[r2SCAN+U shifted to the HSE06 gap] Rb2Co(SO4)2·6H2O (P21/c): 589 nm index of refraction with vibration direction approximately normal to (100) = 1.51, real part of the refractive index for E ∥ b at 589 nm = 1.52, 589 nm refractive index for polarization 5° off the c-axis = 1.53 [experimental value: refractive index = 1.4859 (Tutton's salt, at 589 nm, least principal value)]
[DFT (r2SCAN)] monoclinic Ca2MoO5 (C2): splitting of the top two valence bands = 0.38 eV
[r2SCAN+rVV10] monoclinic FePdSnGeS4 (P21): formation energy from the elements = -0.48 eV atom⁻¹
[DFT-LDA] tetragonal Tl2SbBi (I-42d) (remark: doubtful: it includes the strain energy of another functional's geometry): formation energy from the elements = 0.20 eV atom⁻¹
[r2SCAN+D3(BJ)] trigonal ZrMoS3Te (P3m1), at 4 GPa: D(E) averaged from about 0.2 eV below to about 0.2 eV above EF = 0.296 states/eV per atom, spin polarization near EF = 41.87 %, maximum atom-resolved spin moment = 0.331 Bohr magnetons
[DFT (PBEsol)] trigonal CaIrRhO6 (P312), on the lattice of BaIrRhO6: lowest zone-center optical phonon frequency (negative if imaginary) = -29.75 cm⁻¹
[DFT (r2SCAN)] cubic Sc3AlO (Pm-3m): second-order elastic constant C11 = 195 GPa, second-order elastic constant C12 = 66.8 GPa, second-order elastic constant C44 = 75.1 GPa
[hybrid DFT (HSE06)] cubic Ba2ZrMnO6 (Fm-3m) (remark: not the ground state; without LO-TO splitting): top zone-centre optical mode = 763 cm⁻¹
[rVV10] orthorhombic CFN (Pmmn), at 1.5 GPa: harmonic mean of the directional hole effective masses = 1.625 m_0
[r2SCAN+rVV10] monoclinic PbNp2Br8 (C2/m): effective mass of electrons along the crystallographic b axis = 5.4 m_0, conduction-band effective mass at 10° from the c axis = 21 m_0
[rVV10] monoclinic Sn2Ge2S3Se5 (Pm), 2D sheet, 3 layers: cleaving energy = 0.40 J m-2
[r2SCAN + SOC] tetragonal LaYO2I2 (P4mm): r2SCAN band gap with spin-orbit coupling = 3.46 eV
[DFT (r2SCAN)] orthorhombic Rh2GeBi (Pmc21): mean atomic volume = 18.2 Å3/atom
[DFT (r2SCAN)] orthorhombic Fe5Ni6Pd (Cmmm): second-order elastic constant C11 = 233 GPa, second-order elastic constant C12 = 153 GPa, second-order elastic constant C13 = 168 GPa, second-order elastic constant C22 = 232 GPa, second-order elastic constant C23 = 161 GPa, second-order elastic constant C33 = 282 GPa
[DFT (r2SCAN)] trigonal Mg6RhAg2 (P-3m1): distance between the nearest magnesium and rhodium atoms = 2.62 Å, distance between the nearest magnesium and silver atoms = 2.77 Å
[DFT (r2SCAN)] tetragonal VCrRu2 (P4/mmm): net magnetization = 0.75 Bohr magnetons per atom